Mg3Hg2Se5 (space group I-4m2) by MACE-MPA-0 (machine-learned potential) → unit cell volume 574.0 Å³, number of formula units Z 2
RbCaBr<sub>2</sub>F (space group P4/mmm, no. 123) by r2SCAN+rVV10 → unit cell volume (5 atoms) 144.1 Å³
Sc<sub>2</sub>Si<sub>3</sub>Ge (space group R-3m, no. 166) by r2SCAN+SOC → unit cell volume (hexagonal axes) 297.6 Å³, number of formula units Z 3, volume per atom 16.53 Å³
CuO (copper(II) oxide) (space group P4<sub>2</sub>/mmc, no. 131) by DFT-r2SCAN → unit cell volume 42.94 Å³, number of formula units Z 2, volume per atom 10.73 Å³
intermetallic Ta<sub>2</sub>CrRu (space group Fm-3m, no. 225) by rSCAN → unit cell volume 242.4 Å³, number of atoms in the cell 16
Ti<sub>2</sub>P (titanium phosphide) (space group P-62m, no. 189) by MS-B86bl → unit cell volume 133.2 Å³, number of formula units Z 3
Ta<sub>7</sub>Nb<sub>6</sub>Te<sub>26</sub> (tantalum niobium telluride) (space group Ama2, no. 40) by r2SCAN+rVV10 → unit cell volume (156 atoms) 4497 Å³, volume per atom 28.83 Å³
Hg<sub>2</sub>PbP<sub>2</sub> (mercury lead phosphide) (space group P-4m2, no. 115) by PET-MAD-S 1.6 (machine-learned potential) → unit cell volume 118.2 Å³, number of atoms in the cell 5
Cu<sub>4</sub>Sb<sub>4</sub>SeS<sub>3</sub>Te<sub>4</sub> (space group Pm, no. 6) by MACE-MPA-0+D3(BJ) (machine-learned potential) → unit cell volume 384.9 Å³, number of formula units Z 1
LaMnSbO (space group P4/nmm, no. 129) by DFT-PBE → unit cell volume (8 atoms) 170.5 Å³, volume per atom 21.31 Å³
CaCrS2 (space group P4/nmm) by PET-OMat-S (machine-learned potential) → unit cell volume 173.0 Å³, number of formula units Z 2
TiPdSi (titanium palladium silicide) (space group F222, no. 22) by DFT-PBE → unit cell volume 366.0 Å³, number of atoms in the cell 24, volume per atom 15.25 Å³
Sr<sub>2</sub>Ru<sub>2</sub>GeN (space group Immm, no. 71) by DFT-r2SCAN → unit cell volume 252.1 Å³, number of atoms in the cell 12, volume per atom 21.01 Å³
Zn<sub>2</sub>InO<sub>4</sub> (zinc indium oxide) (space group P-1, no. 2) by r2SCAN+rVV10 → unit cell volume (56 atoms) 717.4 Å³, volume per atom 12.81 Å³
Li<sub>2</sub>ZrV<sub>2</sub>O<sub>5</sub> (lithium zirconium vanadium oxide) (space group P-1, no. 2) by DFT-r2SCAN → unit cell volume (20 atoms) 192.4 Å³, volume per atom 9.620 Å³
CsRbK<sub>2</sub>Pt<sub>2</sub>Te<sub>4</sub> (space group C2, no. 5) by SOGGA11 → unit cell volume 831.7 Å³, number of formula units Z 2, volume per atom 41.59 Å³
Cs<sub>2</sub>SnCl<sub>4</sub>IBr (space group I4mm, no. 107) by PBEsol+D3(BJ)-ATM → unit cell volume 564.9 Å³, number of atoms in the cell 18, volume per atom 31.38 Å³
HfSiZrTiO<sub>8</sub> (space group Pmm2, no. 25) by vdW-DF-cx → unit cell volume (Z = 1) 211.5 Å³, volume per atom 17.62 Å³
Au<sub>2</sub>Ga<sub>2</sub>Se<sub>3</sub>S (space group Cm, no. 8) by rVV10 → unit cell volume (16 atoms) 422.0 Å³, volume per atom 26.37 Å³
intermetallic MnFe<sub>2</sub>Ni (space group P4mm, no. 99) by MEAM (force field) → unit cell volume (Z = 1) 47.08 Å³
RuV<sub>2</sub>WO<sub>10</sub> (ruthenium vanadium tungsten oxide) (space group Pmn2<sub>1</sub>, no. 31) by PET-OMat-S (machine-learned potential) → unit cell volume 468.1 Å³, number of formula units Z 2
K<sub>2</sub>PdBr<sub>4</sub> (potassium tetrabromopalladate) (space group P4/mmm, no. 123) by DFT-r2SCAN → unit cell volume 238.5 Å³, number of formula units Z 1
HfZrVN<sub>3</sub> (hafnium zirconium vanadium nitride) (space group Imm2, no. 44) by DFT-PBE → unit cell volume 135.8 Å³, number of atoms in the cell 12
LaSbSe (space group C2/m, no. 12) by r2SCAN+rVV10 → unit cell volume 335.0 Å³, number of formula units Z 4